First-principles data

We ran r2SCAN with HSE06 band edges on a nitrogen vacancy in pyrite-type PtN2 (remark: further charges may be stable) and found that its number of singly occupied orbitals in the +1 charge state is 0.00, its number of singly occupied orbitals in the 0 charge state is 1, its number of singly occupied orbitals in the -1 charge state is 0.00 and its number of singly occupied orbitals in the -2 charge state is 1.
When an oxygen dopant on an arsenic site in Be2Ge2AsP3 (C2) is calculated with r2SCAN with HSE06 band edges (remark: further charges may be stable), the number of singly occupied orbitals in the +1 charge state is 0.00, the number of singly occupied orbitals in the 0 charge state is 1 and the number of singly occupied orbitals in the -1 charge state is 0.00.
We ran r2SCAN with HSE06 band edges on a fluorine vacancy in PbFCl-type SrClF and found that its number of singly occupied orbitals in the +1 charge state is 0.00, its number of singly occupied orbitals in the 0 charge state is 1 and its number of singly occupied orbitals in the -1 charge state is 0.00.
When a nitrogen self-interstitial in c-Zr3N4 is calculated with r2SCAN with HSE06 band edges (remark: further charges may be stable), the number of singly occupied orbitals in the +1 charge state is 0.00, the number of singly occupied orbitals in the 0 charge state is 1 and the number of singly occupied orbitals in the -1 charge state is 0.00.
We ran r2SCAN+rVV10 with HSE06 band edges on an oxygen dopant on an iodine site in PbNa2I4 (Cmmm) (at (x, y, z) = (0.24, 0, 0), Wyckoff 4g) (remark: further charges may be stable) and found that its number of singly occupied orbitals in the 0 charge state is 1 and its number of singly occupied orbitals in the -1 charge state is 0.00.
We ran r2SCAN with HSE06 band edges on a germanium antisite on the calcium site in Ca2Ge3O8 (C2/m) (remark: further charges may be stable) and found that its number of singly occupied orbitals in the +2 charge state is 0.00, its number of singly occupied orbitals in the +1 charge state is 1 and its number of singly occupied orbitals in the 0 charge state is 0.00.
We ran r2SCAN with HSE06 band edges on Mg vacancy in Mg2ZnS3 (Cc) (site 4a at 0 0.08 0) (remark: further charges may be stable) and found that its number of singly occupied orbitals in the +3 charge state is 1, its number of singly occupied orbitals in the +2 charge state is 0.00, its number of singly occupied orbitals in the -1 charge state is 1 and its number of singly occupied orbitals in the -2 charge state is 0.00.
When the hydrogen interstitial in Ba5Sb4 (Cmce) is calculated with r2SCAN+rVV10 with HSE06 band edges, the number of singly occupied orbitals in the +1 charge state is 0.00, the number of singly occupied orbitals in the 0 charge state is 1 and the number of singly occupied orbitals in the -1 charge state is 0.00.
When an oxygen vacancy in dolomite (CaMgC2O6) is calculated with r2SCAN with HSE06 band edges, the number of singly occupied orbitals in the +2 charge state is 0.00, the number of singly occupied orbitals in the +1 charge state is 1, the number of singly occupied orbitals in the 0 charge state is 0.00, the number of singly occupied orbitals in the -1 charge state is 1 and the number of singly occupied orbitals in the -2 charge state is 0.00.
When Mo vacancy in MoFe2P12 (Pbcn) is calculated with r2SCAN with HSE06 band edges (remark: further charges may be stable), the number of singly occupied orbitals in the -1 charge state is 1.
When a germanium self-interstitial in Ca7LiGe3H3 (Pnma) is calculated with r2SCAN with HSE06 band edges, the number of singly occupied orbitals in the +2 charge state is 0.00, the number of singly occupied orbitals in the +1 charge state is 1 and the number of singly occupied orbitals in the -2 charge state is 0.00.
When a silicon dopant on a boron site in Ca3BN3 (P4/mmm) is calculated with r2SCAN with HSE06 band edges, the number of singly occupied orbitals in the -1 charge state is 0.00 and the number of singly occupied orbitals in the -2 charge state is 1.
We ran r2SCAN with HSE06 band edges on La vacancy in La2GaN3 (C2/c) (site 8f at 0.24 0.21 0.85) and found that its number of singly occupied orbitals in the 0 charge state is 1, its number of singly occupied orbitals in the -1 charge state is 0.00 and its number of singly occupied orbitals in the -3 charge state is 0.00.
When a fluorine dopant on an oxygen site in C15H13ClN2O2S (P-1) (2i site at (0.43, 0.43, 0.11)) is calculated with r2SCAN+rVV10 with HSE06 band edges, the number of singly occupied orbitals in the +1 charge state is 0.00, the number of singly occupied orbitals in the 0 charge state is 1 and the number of singly occupied orbitals in the -1 charge state is 0.00.
We ran r2SCAN with HSE06 band edges on a fluorine dopant on an oxygen site in WMg3O6 (R-3) (18f site at (0.02, 0.2, 0.4)) (remark: further charges may be stable) and found that its number of singly occupied orbitals in the +1 charge state is 0.00 and its number of singly occupied orbitals in the 0 charge state is 1.
We ran r2SCAN with HSE06 band edges on a strontium self-interstitial in monoclinic Sr2SiO4 (remark: further charges may be stable) and found that its number of singly occupied orbitals in the +2 charge state is 0.00, its number of singly occupied orbitals in the +1 charge state is 1 and its number of singly occupied orbitals in the 0 charge state is 0.00.
We ran r2SCAN with HSE06 band edges on a nitrogen dopant on an oxygen site in Ti3PbO7 (P21/m) (Wyckoff 2e, x = 0.36, y = 0.25, z = 0.48) and found that its number of singly occupied orbitals in the +2 charge state is 1, its number of singly occupied orbitals in the +1 charge state is 0.00, its number of singly occupied orbitals in the 0 charge state is 1 and its number of singly occupied orbitals in the -1 charge state is 0.00.
We ran r2SCAN with HSE06 band edges on a vanadium self-interstitial in columbite-type V2ZnO6 (remark: further charges may be stable) and found that its number of singly occupied orbitals in the +5 charge state is 0.00, its number of singly occupied orbitals in the +4 charge state is 1, its number of singly occupied orbitals in the +2 charge state is 3, its number of singly occupied orbitals in the 0 charge state is 5 and its number of singly occupied orbitals in the -1 charge state is 4.
When an antimony dopant on a tin site in SnHfO4 (Cmmm) is calculated with r2SCAN with HSE06 band edges, the number of singly occupied orbitals in the +1 charge state is 0.00, the number of singly occupied orbitals in the 0 charge state is 1 and the number of singly occupied orbitals in the -1 charge state is 0.00.
We ran r2SCAN+rVV10 with HSE06 band edges on the lithium interstitial in PdSeO3 (P21/m) and found that its number of singly occupied orbitals in the +1 charge state is 0.00 and its number of singly occupied orbitals in the 0 charge state is 1.
We ran r2SCAN with HSE06 band edges on a fluorine dopant on an oxygen site in Sc2Sr3O6 (I4/mmm) (at (x, y, z) = (0, 0.5, 0.08), Wyckoff 8g) (remark: further charges may be stable) and found that its number of singly occupied orbitals in the +1 charge state is 0.00 and its number of singly occupied orbitals in the 0 charge state is 1.
We ran r2SCAN with HSE06 band edges on a zirconium dopant on a lanthanum site in NbMg2LaN4 (Pmn21) (remark: further charges may be stable) and found that its number of singly occupied orbitals in the +1 charge state is 0.00 and its number of singly occupied orbitals in the 0 charge state is 1.
When a potassium dopant on a barium site in Zr3Ba4O10 (I4/mmm) (Wyckoff 4e, x = 0, y = 0, z = 0.3) is calculated with r2SCAN with HSE06 band edges, the number of singly occupied orbitals in the +1 charge state is 0.00, the number of singly occupied orbitals in the 0 charge state is 1 and the number of singly occupied orbitals in the -1 charge state is 0.00.
When Cl on O's site in Al4GeO8 (C2/m) (site 4i at 0.44 0 0.08) is calculated with r2SCAN with HSE06 band edges, the number of singly occupied orbitals in the +1 charge state is 0.00, the number of singly occupied orbitals in the 0 charge state is 1 and the number of singly occupied orbitals in the -1 charge state is 0.00.